Computed values

crystal; symmetry; case; method; remark; result
FrWCl7; P-1; -; DFT (r2SCAN); -; mean atomic volume 30.2 A^3/atom
ZrPdGe; Pnma; -; HSE06+SOC; -; "intrinsic c-axis thermopower at 300 K -34 μV/K; intrinsic c-axis thermopower at 600 K -31 μV/K; intrinsic c-axis thermopower at 900 K -33 μV/K"
C2N2S2; P212121; -; rev-vdW-DF2; -; mean atomic volume 18.9 A^3/atom
BaAg₂SiS₄; I222; -; DFT (r2SCAN); -; lowest zone-centre optic mode frequency (negative when imaginary) 33.05 cm-1
La₅Al; Cmmm; -; DFT (r2SCAN); -; "average partial charge on lanthanum by Bader partitioning 0.30 e; average partial charge on aluminum by Bader partitioning -1.51 e"
Ba₂Zr₇O₁₆; R-3; barium-on-zirconium antisite (Ba(Zr)), site 18f at 0.0 0.37 0.88; r2SCAN with HSE06 band edges; further charges may be stable; "transition level ε(-/0) measured from the VBM 1.46 eV; transition level ε(-/0) measured down from the CBM 3.97 eV; transition level ε(2-/-) measured from the VBM 1.58 eV; transition level ε(2-/-) measured down from the CBM 3.85 eV"
Fe3ZnAl4; P4/mmm; -; DFT (r2SCAN); -; "Al quadrupolar coupling magnitude 2.26 MHz; highest NQR transition frequency for Al 0.617 MHz"
Zr6Pd7Al16; Fm-3m; -; DFT (r2SCAN); -; DOS(EF) 0.26 per eV per atom